Simulation summary

compound & space group & theory & remark & result \\
\hline
monoclinic RuPtO$_{4}$ & P2$_{1}$/c & r2SCAN & - & unit-cell volume 128.4 Å³; number of atoms in the cell 12 \\
orthorhombic Ni$_{2}$Rh$_{3}$Ca$_{2}$B$_{4}$ & Fmmm & SevenNet-0 (machine-learned potential) & - & conventional cell volume 579.6 Å³; number of formula units Z 4; volume per atom 13.17 Å³ \\
cubic PbHfSr$_{2}$O$_{6}$ & Fm$\bar{3}$m & r2SCAN & - & unit cell volume 578.0 Å³; number of atoms in the cell 40 \\
tetragonal CuNaH$_{2}$ & I$\bar{4}$2d & r2SCAN & - & cell volume V (Z = 4) 169.6 Å³ \\
La3PdPt3Ga4 & Imm2 & PBEsol & - & unit cell volume (22 atoms) 455.5 Å³ \\
Fe6GaCd & P4/mmm & r2SCAN & - & conventional cell volume (Z = 1) 103.2 Å³ \\
tetragonal Fe$_{2}$SiGe & P4/mmm & TPSS & - & cell volume V 44.09 Å³; number of formula units Z 1 \\
chalcopyrite InCuSe$_{2}$ & - & PET-MAD-S 1.6 (machine-learned potential) & - & cell volume (Z = 4) 393.4 Å³ \\
LiHg2TlTe4 & I-42m & PBEsol+D3(BJ) & - & cell volume 526.2 Å³; number of formula units Z 2 \\
monoclinic AlGaAuCa & C2/m & r2SCAN & - & unit-cell volume (16 atoms) 315.5 Å³ \\
CsCl-type AgY & - & revPBE & - & unit cell volume 49.66 Å³; number of formula units Z 1 \\
orthorhombic ZnNiY$_{2}$ & Amm2 & MS2 & - & cell volume V (Z = 2) 171.3 Å³ \\
In3Se4 & Fd-3m & PET-MAD-S 1.6 (machine-learned potential) & - & unit cell volume 1552 Å³; number of formula units Z 8 \\
cubic GaB$_{3}$P$_{4}$ & P$\bar{4}$3m & WC & - & cell volume 109.4 Å³; number of atoms in the cell 8 \\
hexagonal TaNaSe$_{2}$ & P6$_{3}$/mmc & r2SCAN+rVV10 & - & cell volume (8 atoms) 159.0 Å³; volume per atom 19.88 Å³ \\
cubic TiNiLa$_{2}$S$_{6}$ & Fm$\bar{3}$m & PBEsol & - & volume of the unit cell (40 atoms) 765.5 Å³ \\
monoclinic Sn$_{2}$Si$_{6}$Ge$_{5}$C$_{3}$ & C2 & MACE-MPA-0 (machine-learned potential) & doubtful: it relaxed to a cell whose proportions differ from the given one's by over 8% & cell volume V (Z = 2) 587.3 Å³ \\
Cu6Br5Cl & P31m & LDA & - & cell volume 248.6 Å³; number of atoms in the cell 12 \\
monoclinic AlGa$_{3}$P$_{3}$As & Cm & GFN1-xTB (tight binding) & - & cell volume V 359.0 Å³; number of atoms in the cell 16; volume per atom 22.44 Å³ \\
BaAl2Sb2O7 & R32 & r2SCAN & - & unit cell volume (hexagonal axes) 620.3 Å³; number of formula units Z 3 \\
rock-salt CdS & Fm-3m & PBE & - & cell volume V (Z = 4) 166.8 Å³; volume per atom 20.85 Å³ \\
cubic Sn$_{2}$Bi$_{2}$O$_{7}$ & - & r2SCAN & - & conventional cell volume (88 atoms) 1204 Å³ \\
rhombohedral PAt$_{3}$ & R$\bar{3}$ & rev-vdW-DF2 & - & volume of the unit cell (hexagonal axes) 901.8 Å³; number of formula units Z 6 \\
rhombohedral Al$_{4}$Ni$_{2}$AgIr & R$\bar{3}$m & r2SCAN & - & conventional cell volume (hexagonal axes) 318.5 Å³; number of formula units Z 3 \\